crystal, symmetry, system, theory, mean-field Curie temperature by the fit to orders [K], Curie-Weiss temperature by the fit to orders [K], magnon bandwidth by the fit to orders [meV], spin-wave stiffness by the fit to orders [meV Å²], measured
trigonal MnBr2 (manganous bromide), P-3m1, transition: Curie, r2SCAN+U+rVV10 fit to orders, 70, -33, 18, 10, MnBr2 (phase not stated): Curie-Weiss temperature = -2 K (70 to 180 K)